Computed values

Formula, Symmetry, Case, Functional, Remark, Result
TcIn₇Ag₈Te₈Se₈(22-1) surface, C2, -, r2SCAN+rVV10, -, E_surf 0.43 J/m^2
intermetallic Nb₂Ni, Fmmm, ordered Fmmm structure, optPBE-vdW, -, average DOS within approximately ±0.4 eV of the Fermi level 0.901 states/eV per atom
intermetallic NbNi₈RhAl₂, P4/mmm, -, r2SCAN, -, average volume per atom 11.6 Å3/atom
amorphous Zr58Hf27La15 oxide, -, -, r2SCAN+rVV10, a learned potential made the glass, mass density 6.694 g/cm3; tensile modulus 128 GPa; average cation CN 6.60; bond length (mean) 2.181 Å; per-atom formation energy -3.71 eV atom⁻¹